Crystal & Space group & Theory & Result \\
\hline
monoclinic WAl4 & Cm & PET-OMat-S (machine-learned potential) & volume of the conventional unit cell (30 atoms) 483.9 Å³ \\
monoclinic In3AlSbAs3 & Pm & HSE06 & unit-cell volume 227.9 Å³; number of formula units Z 1 \\
trigonal SrGaSiH & P3m1 & rev-vdW-DF2 & conventional cell volume (4 atoms) 74.25 Å³ \\
cubic RhNiP & F-43m & PET-OMat-S (machine-learned potential) & cell volume V (12 atoms) 157.1 Å³ \\
cubic Li2CdPb & F-43m & r2SCAN & unit cell volume 330.9 Å³; number of atoms in the cell 16; volume per atom 20.68 Å³ \\
tetragonal Mg5Pd4Pt & P4/mmm & r2SCAN & conventional cell volume 155.8 Å³; number of formula units Z 1 \\
wittichenite BiCu3S3 & - & r²SCAN+rVV10 & unit cell volume 520.5 Å³; number of atoms in the cell 28 \\
orthorhombic LaCuHf2N4 & Cmcm & SOGGA & unit-cell volume 392.1 Å³; number of formula units Z 4 \\
tetragonal Rb3MnF6 & I4/mmm & PET-OMat-S (machine-learned potential) & volume of the unit cell (20 atoms) 401.0 Å³ \\
monoclinic PbCr2Se4 & P2/m & r2SCAN & conventional cell volume (Z = 1) 169.4 Å³ \\
Cu2ZnZrSe4 & Aem2 & PBEsol & cell volume (Z = 4) 720.8 Å³ \\
tetragonal RuPb2 & P42/mnm & HISS & cell volume 151.6 Å³; number of atoms in the cell 6 \\